1. Hf2NiPt (space group Pmn21): r²SCAN net magnetic moment 0.00 μB/formula unit
2. Rb16HgZn4P8 (space group R-3m): HSE net magnetic moment 0.00 μB/formula unit
3. CrB-type NdPt: r²SCAN (remark: other calculations of this phase find no net moment) net magnetic moment 3.43 μB/formula unit
4. NaPd5 (space group P6/mmm): r²SCAN net magnetic moment 0.00 μB/formula unit
5. trigonal Hf2Hg3N (space group P-3m1, No. 164): r²SCAN net magnetic moment 0.00 μB/formula unit
6. hexagonal tungsten sulfide selenide (space group P-6m2, No. 187): HSE06+D3 net magnetic moment 0.00 μB/formula unit
7. monoclinic Mg3GaBN4 (space group P2/m, No. 10): GGA-PBE net magnetic moment 0.00 μB/formula unit
8. monoclinic Fe3OF5 (space group Pm, No. 6): r2SCAN+U net magnetic moment 0.00 μB/formula unit
9. rhombohedral PbSn3Se4 (space group R3m, No. 160): r2SCAN+rVV10 net magnetic moment 0.00 μB/formula unit
10. Ba2AsF (space group I-42d): HSE06+D3 net magnetic moment 0.00 μB/formula unit
11. trigonal Nb8V3N12 (space group P-31m, No. 162): r²SCAN net magnetic moment 0.00 μB/formula unit
12. rhombohedral Hf2Zr2Mn6InGa (space group R-3m, No. 166): r²SCAN (remark: the magnetic order is undecided) net magnetic moment 0.00 μB/formula unit